Q: What does r2SCAN give for Pr(SO₄)Cl (P2₁/c, monoclinic) (for T = 300 K)?
A: The median free path (heat carriers) is 5.6 nm, the median speed (heat carriers) is 2.2 km/s and the median lifetime (heat carriers) is 2.4 ps.

Q: What does HSE06 give for Rh₂ZnSi (P4/mmm, tetragonal) (constrained to the Rh₂ZnAl lattice)?
A: The computed band gap is 0.00 eV.

Task: estimate the HSE06 result for Bi_Si at the WSi₂(110)/Si(111) interface (1.95 x 10^14 cm^-2) (remark: the contact is strongly strained; a lone dopant may differ; an idealized interface; the same calculation in r2SCAN failed its lab check).
Answer: segregation energy (from the interior of Si) -1.04 eV, segregation energy (from the interior of WSi2) -4.46 eV and partition energy (inside WSi2 less inside Si) 3.42 eV

Q: What does HSE06 give for Al₂S₂Se (Imm2, orthorhombic)?
A: The computed smallest direct gap is 2.183 eV and the hole mass (harmonic mean over directions) is 0.800 m_e.

Q: What does r2SCAN+rVV10 with HSE06 band edges give for Li on Cd's site in MgHgCd2Se4 (I-42m) (in the growth that favours it most)?
A: The formation energy with Fermi level at valence band top (charge +1) is 1.03 eV, the formation energy with Fermi level at valence band top (charge 0) is 1.05 eV and the formation energy with Fermi level at valence band top (charge -1) is 1.24 eV.

Q: What does LDA give for VSiC2 (Pmn21) (on the lattice of WSiC2)?
A: The computed band gap is 0.00 eV.

Task: estimate the r2SCAN+rVV10 result for Co₃Sn₃As₄ (P2₁/c, monoclinic).
Answer: density 7.65 g/cm³, energy above competing phases 99 meV/atom, cohesive energy 3.85 eV/atom and states at Fermi level 0.27 per eV per atom

Q: What does SevenNet-0 (machine-learned potential) give for Mg₂CoSn (P6₃/mmc, hexagonal) (uniaxially strained by +1% along [112̄0])?
A: The lowest optical phonon at the zone centre (negative if imaginary) is 77.51 cm⁻¹.

Q: What does HSE06 give for NaScRuH₆ (F4̄3m, cubic)?
A: The electron effective mass is 0.85 electron masses.

Task: estimate the MACE-MPA-0 (machine-learned potential) result for Ga₂GeTe (Pmn2₁, orthorhombic).
Answer: transverse speed of sound in a polycrystal 1.849 km/s and elastic Debye temperature 204.4 K

Task: estimate the r2SCAN result for YAg₂In (Fm3̄m, cubic).
Answer: electron phonon coupling lambda 0.39, three lowest branches share of lambda 56 %, superconducting temperature 0.12 K, superconducting temperature anisotropic 0.13 K, superconducting temperature by McMillan's formula 0.14 K and superconducting temperature by Allen and Dynes formula 0.14 K

Task: estimate the r2SCAN+rVV10 result for P6₃/mmc Ti(0001) on top of F4̄3m TiPtSn(110).
Answer: shortest distance across 2.67 Å and interface dipole 0.34 eV

Q: What does r2SCAN give for a (10-10) film of Y3PtZn3Si2 (about 12 Å thick (on the ordered crystal's own axes), with Lu for the outermost Y)?
A: The work function is 3.19 eV.

Q: What does r2SCAN give for barium tetragermanate (P321, trigonal) (for T = 300 K)?
A: The median speed (heat carriers along the worst direction) is 1.8 km/s and the median lifetime (heat carriers along the worst direction) is 12 ps.

Task: estimate the r2SCAN + SOC result for TaFe₄In (F4̄3m, cubic).
Answer: orbital moments (spins along a, Ta) -0.058 μB, orbital moments (spins along a, Fe) 0.060 μB and orbital moments (spins along a, In) 0.003 μB

Q: What does r2SCAN+rVV10 give for CuAlIBr₃ (P1, triclinic)?
A: The quadrupole coupling size (Al) is 0.658 MHz, the highest NQR line (Al) is 0.193 MHz, the field gradient Vzz (I) is 40.6 ×10²¹ V/m², the field gradient's asymmetry (I) is 0.82, the quadrupole coupling size (I) is 675 MHz and the highest NQR line (I) is 184 MHz.

Task: estimate the r2SCAN result for Ba₃Sc₂TeO₉ (P6₃mc, hexagonal).
Answer: electron effective mass 1.10 electron masses

Task: estimate the r2SCAN result for TiNiIrPt (Pmmm, orthorhombic).
Answer: formation energy -0.76 eV per atom

Task: estimate the HSE06 result for NaAcTe2 (R-3m).
Answer: computed widest gap near the Fermi level 2.417 eV and computed gap between filled and empty levels 2.417 eV

Q: What does PET-MAD-S 1.6 (machine-learned potential) give for a Cl-for-Te substitution (Cl_Te) (site 1 of 7) in TiMo₃STe₇ (Pm, monoclinic) (substitution level 1/14) (remark: doubtful: it includes the strain energy of another functional's geometry)?
A: The substitution energy is -0.15 eV.

Task: estimate the r2SCAN+rVV10 result for Sr₂MgSbAs (Cmc2₁, orthorhombic).
Answer: formation energy -1.20 eV per atom

Q: What does HSE06 + SOC give for mobile holes (h⁺) in AgRhS₂ (R3̄m, rhombohedral)?
A: The highest power factor over relaxation time (300 K) is 20 ×10¹⁰ W/(m K² s), the highest power factor over relaxation time (600 K) is 46 ×10¹⁰ W/(m K² s) and the highest power factor over relaxation time (900 K) is 69 ×10¹⁰ W/(m K² s).

Q: What does r2SCAN+rVV10 give for CsGeTaS₅ (P1̄, triclinic)?
A: The volume is 25.9 Å³ per atom.

Task: estimate the r2SCAN+rVV10 result for Ag2MnGeTe4 (Pmn21).
Answer: field gradient Vzz (Ge) 0.89 ×10²¹ V/m², field gradient's asymmetry (Ge) 0.68, quadrupole coupling size (Ge) 4.20 MHz and highest NQR line (Ge) 0.673 MHz

Q: What does r2SCAN give for NiInGe (F4̄3m, cubic)?
A: The unscreened plasma energy of free electrons is 6.74 eV, the lowest plasmon is 14.22 eV, the sunlight absorbed by an opaque piece is 37 %, the daylight through a 10 nm film is 14 % and the mean interband ε2 from 800 to 2500 nm is 17.

Q: What does rSCAN give for BaSrGa2F10 (C2)?
A: The computed smallest direct gap is 6.708 eV.

Task: estimate the r2SCAN result for W₂CoB₂ (Immm, orthorhombic).
Answer: interband ε2 (0.5 eV) 46, interband ε2 (0.75 eV) 45, interband ε2 (1 eV) 37, interband ε2 (1.25 eV) 31, interband ε2 (1.5 eV) 25 and interband ε2 (2 eV) 25

Q: What does r2SCAN+U give for Li2Fe3O5 (Cmcm)?
A: The density is 4.66 g/cm³ and the energy above competing phases is 26 meV/atom.

Q: What does r2SCAN give for rock salt indium monotelluride ([001], [110] shear strain component = +1.5%)?
A: The lowest optical phonon at the zone centre (negative if imaginary) is 80.76 cm⁻¹.

Task: estimate the r2SCAN+rVV10 result for C₁₄H₁₄N₆O (Cc, monoclinic).
Answer: volume 9.5 Å³ per atom

Q: What does HISS give for a (100) film of Fr2SnI4 (about 12 Å thick (on the ordered crystal's own axes))?
A: The electron affinity is 3.07 eV.

Q: What does r2SCAN give for Ni₄Pd₅Ag (P4/mmm, tetragonal)?
A: The plasma frequency is 5.94 eV, the rms Fermi velocity is 4.14 ×10⁵ m/s, the resistivity times mean free path is 8.09 ×10⁻¹⁶ Ω m², the lowest plasma frequency is 5.31 eV, the highest plasma frequency is 6.24 eV and the resistivity times mean free path along best axis is 6.68 ×10⁻¹⁶ Ω m².